Simulation summary

| Formula | Space group | System | Theory | Remark | Isotropic part of the surface stress tensor (positive for tension) [N/m] |
|---|---|---|---|---|---|
| LaCuTeS | P21/c | (011) surface, ending in Cu over Te | r2SCAN | - | 0.7 |
| La2In | P-6m2 | (11-20) surface, ending in La2In over La2In | r2SCAN | - | 1.1 |
| Co3NiY2 | R-3m | (01-12) surface plane, top layer a half layer of CoNi, then Y | r2SCAN | - | 2.6 |
| Al12Re | Im-3 | (100) surface plane, top layer 4 Al, then ReAl4 | r2SCAN | - | 1.2 |
| Pd8Al21 | I41/a | (101) surface, ending in Al over PdAl2 | r2SCAN | - | 1.7 |
| γ2-Mn5Al8 | R3m | (11-20) surface, ending in 2 Al over Mn2Al2 | r2SCAN | - | 0.8 |
| CuMnSb | F-43m | (110) surface plane, top layer a half layer of CuMnSb, then CuMnSb | r2SCAN | - | 0.2 |
| Nd2TeS2 | P-3m1 | (10-10) surface, ending in half a plane of Te over NdS | r²SCAN+rVV10 | 4f levels left out | 0.4 |